Simulation summary

* Mn3FeSn2(PO4)6 in P1: r2SCAN+U volume 12.4 Å³ per atom
* LiZrPdGa in No. 216: r2SCAN shifted to the HSE06 gap refractive index at long wavelengths 4.29, electronic permittivity 18.4, refractive index at 589 nm 4.92, onset of direct absorption at 1 per μm 1.63 eV, computed onset above band gap 0.51 eV, onset of direct absorption at 10 per μm 1.80 eV
* C19H17NO3 in No. 2: r2SCAN+rVV10 electron mass (at 10° from [1−11]) 17 m_e
* KAg2GeF8 in P-1: r²SCAN mean Bader charge (K) 0.90 e, mean Bader charge (Ag) 1.05 e, mean Bader charge (Ge) 2.79 e, mean Bader charge (F) -0.72 e
* ScPdPtIn in No. 216: r²SCAN unscreened plasma energy of free electrons 5.97 eV, lowest plasmon 12.36 eV, plasmonic quality −ε1/ε2 at 633 nm 0.84, sunlight absorbed by an opaque piece 37 %, daylight through a 10 nm film 53 %, mean interband ε2 from 800 to 2500 nm 31
* LuYO4, (010) film, about 7 Å thick (on the ordered crystal's own axes), with Sc for the outermost Lu: HSE06 computed band gap 4.10 eV
* (103)-oriented TbFe2Si2 surface in No. 139, terminated by Fe over Si: r²SCAN (remark: 4f moments left out) moment within spheres of topmost atoms (Fe) 2.55 μB
* Zn5Se4S in No. 160, S_i defect, in the growth that favours it most: r2SCAN with HSE06 band edges formation energy with Fermi level in mid gap 1.98 eV
* KTeOF3 in No. 86: r²SCAN energy above hull 0.0 meV/atom, cohesive energy 3.73 eV/atom, density 3.97 g/cm³, formation energy with spin-orbit coupling -2.285 eV/atom
* Sn2Se3S in P-1: r2SCAN and r2SCAN+rVV10 static permittivity 14.5
* Rh4CuAl3 in R-3m: r²SCAN mean Bader charge (Rh) -1.60 e, mean Bader charge (Cu) 0.17 e, mean Bader charge (Al) 2.07 e
* MgInAlS4 in I-4: HSE06+BSE refractive index at 589 nm with excitons 2.364
* MgIn2SiO6 in No. 148: HSE06 computed band gap 3.93 eV
* sinoite (Si2N2O), N_O defect: PBE0 transition level above valence band (+1/0) 0.67 eV, transition level above valence band (0/-1) 2.51 eV
* Ag3PSe4 in Pmn21, electrons: r2SCAN with spin–orbit coupling (remark: The undoped crystal's own electrons and holes change the coefficient by 10 μV/K or more up to 10¹⁸ per cm³ at 900 K, and the second set's often at heavier doping and lower temperature too. Those values hang on the gap, and on giving electrons and holes the same relaxation time. r2SCAN usually makes a gap too narrow. HSE06 gives these bands a gap of 1.40 eV) Seebeck coefficient at 900 K (doping 1e+18 per cm³) -406 μV/K, Seebeck coefficient at 900 K (doping 1e+19 per cm³) -257 μV/K, Seebeck coefficient at 900 K (doping 1e+20 per cm³) -128 μV/K
* Pd5Ni in No. 12: PBEsol+DMFT largest lasting moment of a d shell in the paramagnet 0.808 μB, largest instantaneous moment of a d shell 1.052 μB
* C6H9N3O2 in No. 4: r2SCAN+rVV10 electron density of states mass 4.5 m_e, effective density of conduction states at 300 K 2.4e+20 per cm³, distance to the next conduction band 0.01 eV, hole mass 3.7 m_e, hole density of states mass 4.2 m_e, effective density of valence states at 300 K 2.2e+20 per cm³
* Y2Sc2O in P4/mmm: r²SCAN interband ε2 (0.5 eV) 48, interband ε2 (0.75 eV) 30, interband ε2 (1 eV) 31, interband ε2 (1.25 eV) 23, interband ε2 (1.5 eV) 15, interband ε2 (2 eV) 11
* Ti3Sb in No. 140: r²SCAN mean Bader charge (Ti) 0.56 e, mean Bader charge (Sb) -1.68 e
* SrIrGe2Si in No. 107: r²SCAN elastic constant (C11) 162 GPa, elastic constant (C12) 57.8 GPa, elastic constant (C13) 66.1 GPa, elastic constant (C33) 178 GPa, elastic constant (C44) 50.5 GPa, elastic constant (C66) 46.4 GPa
* BaRuV2O8 in No. 147: r²SCAN mean electron mass 6.00 electron masses
* KHg2InBr8 in P-1: r2SCAN+rVV10 nearest neighbours (Hg–Br) 2.54 Å, nearest neighbours (In–Br) 2.60 Å, nearest neighbours (K–Br) 3.20 Å
* Gd6H2C3O in No. 12: r²SCAN field gradient Vzz (H) -0.05 ×10²¹ V/m², field gradient's asymmetry (H) 0.86, quadrupole coupling size (H) 0.0037 MHz, highest NQR line (H) 0.0036 MHz, field gradient Vzz (O) -1.12 ×10²¹ V/m², field gradient's asymmetry (O) 0.17
* LaAgSe2 in No. 19: r2SCAN+rVV10 hydrostatic bulk modulus 49.1 GPa